HSE06 predicts that a N–vacancy defect pair (N_{O}–Vac_{Zn}) in InGaZnO4 (IGZO) in P2/m (chemically ordered alloy) (remark: the host may rearrange around N_O–v_Zn(+5); N_O–v_Zn(+5) may not be converged; N_O–v_Zn can rearrange into a lower defect) has a metastable transition level ε(4+/5+) measured from the VBM of 1.07 eV and a metastable transition level ε(4+/5+) measured down from the CBM of 1.91 eV.

r2SCAN gives a Ca–Ca defect pair (Ca_{Hf}–Ca_{Hf}) in m-hafnium dioxide a metastable transition level ε(4−/3−) measured from the VBM of 0.96 eV.

r2SCAN gives a F–Mg defect pair (F_{O}–Mg_{Hf}) in ordered Hf0.5Zr0.5O2 in Pc (chemically ordered alloy) (remark: the host may rearrange around F_O–Mg_Hf(+1)) a metastable transition level ε(0/+) measured from the VBM of 0.68 eV.

HSE06 predicts that an As–Li defect pair (As_{N}–Li_{Ga}) in wurtzite gallium(III) nitride in P6_3mc (remark: As_N–Li_Ga(+4) can rearrange into a lower defect; As_N–Li_Ga(+4) may not be converged; As_N–Li_Ga can rearrange into a lower defect; a lower state of As_N–Li_Ga(+4) may be missing) has a metastable transition level ε(3+/4+) measured from the VBM of 0.42 eV and a metastable transition level ε(3+/4+) measured down from the CBM of 2.78 eV.

PBE0 predicts that an O vacancy defect in HfSiO4 (hafnium orthosilicate) in I4_1/amd has a metastable transition level ε(+/2+) measured from the VBM of 4.02 eV, a metastable transition level ε(0/+) measured from the VBM of 3.43 eV, a metastable transition level ε(−/0) measured from the VBM of 6.80 eV and a metastable transition level ε(2−/−) measured from the VBM of 6.69 eV.

HSE06 gives Mg on Zr's site next to Sr on Zr's site in monoclinic ZrO2 in P21/c a metastable transition level ε(4−/3−) measured from the VBM of 2.11 eV and a metastable transition level ε(4−/3−) measured down from the CBM of 3.09 eV.

HSE06 gives a Ga–Ti defect pair (Ga_{Al}–Ti_{Al}) in α-aluminium oxide a metastable transition level ε(2−/−) measured from the VBM of 7.88 eV, a metastable transition level ε(2−/−) measured down from the CBM of 0.23 eV, a metastable transition level ε(3−/2−) measured from the VBM of 7.72 eV and a metastable transition level ε(3−/2−) measured down from the CBM of 0.39 eV.

r2SCAN predicts that Ge on Al's site next to interstitial N in wurtzite AlN in P63mc (remark: the host may rearrange around Ge_Al–N_i(-4); Ge_Al–N_i(-4) may not be converged) has a metastable transition level ε(4−/3−) measured from the VBM of 4.42 eV.

HSE06 predicts that Zr on La's site next to interstitial H in hexagonal La2O3 in P-3m1 has a metastable transition level ε(2−/−) measured from the VBM of 4.82 eV and a metastable transition level ε(2−/−) measured down from the CBM of 0.48 eV.